Computed values

silicon carbide (SiC) (Cmc2₁)
functional: DFT (PBEsol)
unit cell volume: 248.4 Å³
number of formula units Z: 12

A15 trivanadium silicide
functional: rev-vdW-DF2
unit cell volume: 102.2 Å³
number of formula units Z: 2